Computed values

Nd2ZnIrO6 [P21/c] by DFT-r2SCAN -> shear modulus of elasticity 54 GPa, Young modulus 148 GPa